Computed values

With r²SCAN, we obtain for CdHgSi₂As₄ (space group Pc) a net moment of 0.00 μB/formula unit.
With GGA-PBEsol, we obtain for SnFeLa₂O₆ (space group R3̄) (remark: not the ground state) a net moment of 4.0 μB/formula unit.
With r2SCAN+rVV10, we obtain for K₂(HTeO₃)₂·H₂O (space group P2₁) a net moment of 0.00 μB/formula unit.
With DFT-LDA, we obtain for TaVO₄ (space group I4₁md) a net moment of 2.00 μB/formula unit.
With r²SCAN, we obtain for La4O5 (space group P-3m1) a net moment of 0.12 μB/formula unit.
Calculations on CsKGa2O4 (space group Pbca) with r2SCAN+rVV10 yield a net moment of 0.00 μB/formula unit.
Calculations on Cd₁₆Mg₇PbSe₁₆S₈ (space group Pm) with HSEsol yield a net moment of 0.00 μB/formula unit.
Calculations on MoTi₄C₃N₂ (space group R3̄m) with r²SCAN yield a net moment of 0.00 μB/formula unit.
Calculations on Mn2OSe (space group I-4m2) with DFT-LDA (remark: not the ground state) yield a net moment of 6.04 μB/formula unit.
With r2SCAN+rVV10, we obtain for Co3Te4 (space group C2/m) a net moment of 0.00 μB/formula unit.
Calculations on Pt₇HoSb₂ (space group I4/mmm) with r²SCAN (remark: 4f moments left out) yield a net moment of 0.00 μB/formula unit.
Calculations on AuCu₆Ge (space group P6̄m2) with r2SCAN+rVV10 yield a net moment of 0.00 μB/formula unit.
Calculations on Al₄Ga₂O₉ (space group P3̄c1) with r2SCAN+rVV10 yield a net moment of 0.00 μB/formula unit.
Calculations on MnIn2Al6 (space group P-62c) with BEEF-vdW (remark: another spin order may be lower) yield a net moment of 3.07 μB/formula unit.
With r2SCAN+rVV10, we obtain for (ClO₂F)₂·HF (space group P1) a net moment of 0.00 μB/formula unit.
Calculations on PdLaGe (space group I4₁md) with r²SCAN yield a net moment of 0.00 μB/formula unit.
With r²SCAN, we obtain for Ca3WO6 (space group R-3) a net moment of 0.00 μB/formula unit.
With r2SCAN+rVV10, we obtain for AlPS4 (space group P222) a net moment of 0.00 μB/formula unit.
With r²SCAN, we obtain for PbPd₂Tm₄Ca (space group I4/mcm) (remark: 4f moments left out) a net moment of 0.00 μB/formula unit.
Calculations on L12 PbPt₃ (space group Pm3̄m) with GGA-PBE yield a net moment of 0.00 μB/formula unit.
Calculations on Pt₂Mg₃Ba (space group P6/mmm) with r²SCAN yield a net moment of 0.00 μB/formula unit.
With PBEsol+SOC, we obtain for MnTe (space group P6₃/mmc) (remark: not the ground state) a net moment of 3.64 μB/formula unit.
With r²SCAN, we obtain for Cu₅LaSi (space group P1̄) a net moment of 0.00 μB/formula unit.
Calculations on Al₃AgPr (space group I4mm) with HSEsol (remark: other calculations of this phase find no net moment) yield a net moment of 2.07 μB/formula unit.
With r²SCAN, we obtain for CaCuAs (space group P-6m2) a net moment of 0.00 μB/formula unit.
Calculations on Nb₂TaMnS₆ (space group P6₃/mcm) with r2SCAN+rVV10 yield a net moment of 4.34 μB/formula unit.
Calculations on CrTiSi (space group P6̄2m) with r²SCAN yield a net moment of 1.28 μB/formula unit.
With r²SCAN, we obtain for FeMn (space group Cmmm) (remark: doubtful: it relaxed to a cell whose proportions differ from the given one's by over 8%; other calculations of this phase find no net moment) a net moment of 2.29 μB/formula unit.
With r²SCAN, we obtain for Ru₂MnW (space group Fm3̄m) a net moment of 4.8 μB/formula unit.
Calculations on WBa₃O₆ (space group P2₁/c) with r²SCAN yield a net moment of 0.00 μB/formula unit.
With r2SCAN+U, we obtain for CoBi₂O₆ (space group P4₂/mnm) a net moment of 0.00 μB/formula unit.
With HSE, we obtain for monoclinic TaBiBa₂O₆ a net moment of 0.00 μB/formula unit.